First-principles data

crystal; space group; system; method; result
Cu4Mo5O17; P-1; Nb on Mo's site; r²SCAN, against HSE06's band edges; "ionisation energy of the defect's deepest level with respect to the closer band edge 0.83 eV; dopant acceptor ionization energy E_A − E_V 0.84 eV"
K2 O11 Ta4; R-3c, rhombohedral; V(O); r²SCAN, against HSE06's band edges; ionisation energy of the defect's deepest level with respect to the closer band edge 1.00 eV